According to r2SCAN meta-GGA, the (021) face of SrRu3O9 (strontium ruthenium oxide) (P21/m) (outermost layer 2 O, subsurface O and, on the other side, outermost layer O, subsurface O and Ru2O) has an averaged surface energy E_surf of 0.82 J m-2 and a mean surface stress (fxx + fyy)/2 (tension positive) of -0.4 N/m.

At the r2SCAN meta-GGA level, a (100)-oriented colusite Cu13Ge3MoS16 surface (outermost layer Cu4Ge (out of Cu7Ge), subsurface 8 S, Cu6Ge2Mo, 8 S, Cu7Ge and 8 S and, on the other side, outermost layer 3 Cu (out of Cu7Ge), subsurface 8 S) shows an averaged surface energy E_surf of 0.67 J m-2 and a mean surface stress (fxx + fyy)/2 (tension positive) of -0.3 N/m.

According to r2SCAN meta-GGA, the (10-10) surface of YPt2In (P63/mmc) (ending in YPt2 over YPt2 and, on the other side, ending in 2 In over YPt2) has an averaged surface energy E_surf of 1.38 J m-2 and a mean surface stress (fxx + fyy)/2 (tension positive) of 1.4 N/m.

At the r2SCAN meta-GGA level, the (110) face of Mn5Si (manganese silicide) (Cmmm) (outermost layer a half-occupied layer of Mn, subsurface Mn, Mn and Si) shows an averaged surface energy E_surf of 1.92 J m-2 and a mean surface stress (fxx + fyy)/2 (tension positive) of 0.8 N/m.

At the r2SCAN meta-GGA level, a (10-11)-oriented intermetallic HfNi3 surface (R-3m) (outermost layer 2 Ni, subsurface 2 Ni and Ni and, on the other side, outermost layer 2 Ni, subsurface Ni) shows an averaged surface energy E_surf of 2.54 J m-2 and a mean surface stress (fxx + fyy)/2 (tension positive) of 2.4 N/m.

At the r2SCAN meta-GGA level, a (0001)-oriented intermetallic LaIr3 surface (R-3m) (outermost layer Ir, subsurface La and, on the other side, outermost layer La, subsurface 3 Ir) shows an averaged surface energy E_surf of 1.73 J m-2 and a mean surface stress (fxx + fyy)/2 (tension positive) of 3.6 N/m.

According to r2SCAN+rVV10, a (11-20)-oriented cinnabar-type mercury telluride surface (outermost layer Te, subsurface 2 Hg (out of 3 Hg) and Te and, on the other side, outermost layer Hg (out of 3 Hg), subsurface 2 Te and 3 Hg) has an averaged surface energy E_surf of 0.34 J m-2 and a mean surface stress (fxx + fyy)/2 (tension positive) of 0.1 N/m.

According to r2SCAN meta-GGA, the (101) surface of Mg4Ag3 (I4/mmm) (ending in Ag over Ag and Ag and, on the other side, ending in Mg over Mg, Mg and Mg) has an averaged surface energy E_surf of 1.07 J m-2 and a mean surface stress (fxx + fyy)/2 (tension positive) of 1.0 N/m.

According to r2SCAN meta-GGA, the (20-21) surface of ErCuSn (P63/mmc) (ending in Er over Sn and, on the other side, ending in Sn over Cu) has an averaged surface energy E_surf of 1.43 J m-2 and a mean surface stress (fxx + fyy)/2 (tension positive) of 0.9 N/m.

According to r2SCAN meta-GGA, a (01-15)-oriented Sc8CN3 surface (R-3m) (outermost layer 2 Sc, subsurface 2 N and, on the other side, outermost layer 2 Sc, subsurface CN) has an averaged surface energy E_surf of 1.52 J m-2 and a mean surface stress (fxx + fyy)/2 (tension positive) of 1.4 N/m.

According to r2SCAN meta-GGA, a (100)-oriented intermetallic Y2PdAl8 surface (P4/mmm) (outermost layer Y2PdAl3, subsurface 5 Al and, on the other side, outermost layer 5 Al, subsurface Y2PdAl3) has an averaged surface energy E_surf of 1.28 J m-2 and a mean surface stress (fxx + fyy)/2 (tension positive) of 1.5 N/m.

At the r2SCAN meta-GGA level, a (021)-oriented intermetallic Y6RuRh5 surface (Cmmm) (outermost layer Rh, subsurface Y, Rh, Y and Ru and, on the other side, outermost layer Y, subsurface Rh, Y, Rh, Y, Rh, Y and Ru) shows an averaged surface energy E_surf of 1.60 J m-2 and a mean surface stress (fxx + fyy)/2 (tension positive) of 1.6 N/m.